We ran DFT-r2SCAN on Au2CuAl (space group No. 12) and found that its energy above the ground-state hull is 9 meV/atom, its energy of cohesion is 3.84 eV/atom, its total density of states (TDOS) at E_F is 0.25 per eV per atom, its bare Sommerfeld coefficient is 2.36 mJ/(mol K²), its ρ_calc is 13.3 g/cm³ and its ΔE_f with SOC is -0.270 eV/atom. We ran DFT-r2SCAN on AuSc7S5 (space group No. 63) and found that its energy above the ground-state hull is 5 meV/atom, its energy of cohesion is 5.36 eV/atom, its total density of states (TDOS) at E_F is 0.55 per eV per atom, its bare Sommerfeld coefficient is 16.8 mJ/(mol K²), its ρ_calc is 4.58 g/cm³ and its ΔE_f with SOC is -1.801 eV/atom. When In2BiSe (space group No. 141) is calculated with r2SCAN+rVV10, the energy above the ground-state hull is 44 meV/atom, the energy of cohesion is 2.94 eV/atom, the total density of states (TDOS) at E_F is 0.28 per eV per atom, the bare Sommerfeld coefficient is 2.64 mJ/(mol K²), the ρ_calc is 7.85 g/cm³ and the ΔE_f with SOC is -0.301 eV/atom. When Nb4GaC2 (space group R-3m) is calculated with DFT-r2SCAN, the energy above the ground-state hull is 71 meV/atom, the energy of cohesion is 6.81 eV/atom, the total density of states (TDOS) at E_F is 0.44 per eV per atom, the bare Sommerfeld coefficient is 7.21 mJ/(mol K²) and the ρ_calc is 7.69 g/cm³. When V3C2 (space group No. 63) is calculated with DFT-r2SCAN, the energy above the ground-state hull is 27 meV/atom, the energy of cohesion is 6.44 eV/atom, the total density of states (TDOS) at E_F is 0.45 per eV per atom, the bare Sommerfeld coefficient is 5.30 mJ/(mol K²) and the ρ_calc is 6.06 g/cm³. When ScPd2Au8 (space group No. 12) is calculated with DFT-r2SCAN, the energy above the ground-state hull is 23 meV/atom, the energy of cohesion is 3.91 eV/atom, the total density of states (TDOS) at E_F is 0.39 per eV per atom, the bare Sommerfeld coefficient is 10.1 mJ/(mol K²), the ρ_calc is 16.16 g/cm³ and the ΔE_f with SOC is -0.319 eV/atom. When Sr2PdAg3Sb4 (space group No. 115) is calculated with r2SCAN+rVV10, the energy above the ground-state hull is 96 meV/atom, the energy of cohesion is 3.43 eV/atom, the total density of states (TDOS) at E_F is 0.33 per eV per atom, the bare Sommerfeld coefficient is 7.9 mJ/(mol K²), the ρ_calc is 7.24 g/cm³ and the ΔE_f with SOC is -0.530 eV/atom. When Ag4Zn2Al3 (space group No. 12) is calculated with DFT-r2SCAN, the energy above the ground-state hull is 38 meV/atom, the energy of cohesion is 2.81 eV/atom, the total density of states (TDOS) at E_F is 0.25 per eV per atom, the bare Sommerfeld coefficient is 5.22 mJ/(mol K²) and the ρ_calc is 7.30 g/cm³.